Calculations on tetragonal RhNi3Al4 [P4/mmm] with optB88-vdW yield a cell volume (Z = 1) of 101.4 Å³. Calculations on theta-Ni2Si with r2SCAN meta-GGA yield a cell volume of 63.97 Å³ and a number of formula units Z of 2. Calculations on tetragonal BeCdSn2As4 [I-42m] with MACE-MPA-0 (machine-learned potential) yield a cell volume (16 atoms) of 411.7 Å³. Calculations on rhombohedral Mg3Ga2O4 [R-3m] with r2SCAN meta-GGA yield a cell volume (hexagonal axes) of 323.5 Å³ and a number of atoms in the cell of 27.